{"compound": "NbSiC2", "space_group": "No. 31", "method": "PBEsol", "compression modulus [GPa]": 201}
{"compound": "Co5Zr", "space_group": "No. 216", "method": "MACE-MPA-0 (machine-learned potential)", "compression modulus [GPa]": 184}
{"compound": "NiCuBi2", "space_group": "P-3m1", "method": "HISS", "compression modulus [GPa]": 86}
{"compound": "γ-Ni2SiO4", "method": "RPBE", "compression modulus [GPa]": 180, "experimental value": "bulk modulus = 214 GPa (γ (spinel), 298 K, isothermal)"}
{"compound": "ScBaSiF", "space_group": "No. 129", "method": "PET-MAD-S 1.6 (machine-learned potential)", "compression modulus [GPa]": 46}
{"compound": "Mn4YLaSi4", "space_group": "No. 123", "method": "r2SCAN", "compression modulus [GPa]": 89}
{"compound": "Rb2P2S6", "space_group": "No. 71", "method": "r²SCAN+rVV10", "compression modulus [GPa]": 14}
{"compound": "Ga5P3Te3", "space_group": "No. 8", "method": "r2SCAN", "compression modulus [GPa]": 56}
{"compound": "FeLaCaO4", "space_group": "No. 107", "method": "r²SCAN+U", "compression modulus [GPa]": 157}
{"compound": "CuAgB2Se4", "space_group": "No. 82", "method": "r2SCAN", "compression modulus [GPa]": 88}
{"compound": "ZnAu5Mg", "space_group": "No. 123", "method": "r2SCAN", "compression modulus [GPa]": 120}
{"compound": "Y3VO6", "space_group": "R3", "method": "CHGNet 0.3.0 (machine-learned potential)", "compression modulus [GPa]": 129}
{"compound": "BeRu35O2", "space_group": "No. 156", "method": "r2SCAN", "compression modulus [GPa]": 328}
{"compound": "Ti6C5", "space_group": "C2/m", "method": "r2SCAN", "compression modulus [GPa]": 215}
{"compound": "ZrCuAl5", "space_group": "P4/mmm", "method": "r2SCAN", "compression modulus [GPa]": 103}
{"compound": "AuCo8", "space_group": "No. 139", "method": "PBEsol", "compression modulus [GPa]": 227}
{"compound": "ordered Ba0.5Ca0.5Ag2Si2", "space_group": "No. 65", "method": "MACE-MPA-0 (machine-learned potential)", "compression modulus [GPa]": 69}
{"compound": "Ga4V2O11", "space_group": "P21/c", "method": "r2SCAN", "compression modulus [GPa]": 64}
{"compound": "Y2Sr2O5", "space_group": "No. 55", "method": "r2SCAN", "compression modulus [GPa]": 88}
{"compound": "monoclinic Ti2Nd2O7", "space_group": "No. 4", "method": "r2SCAN", "compression modulus [GPa]": 160}
{"compound": "Cu5Pt5Ba2", "space_group": "No. 47", "method": "r2SCAN", "compression modulus [GPa]": 128}
{"compound": "ordered ZrIn0.5Al0.5", "space_group": "No. 119", "method": "MACE-MPA-0 (machine-learned potential)", "compression modulus [GPa]": 107}
{"compound": "MnNiCuAl", "space_group": "F-43m", "method": "r2SCAN", "compression modulus [GPa]": 148}
{"compound": "ZnTlCsB2O5", "space_group": "No. 14", "method": "r2SCAN", "compression modulus [GPa]": 26}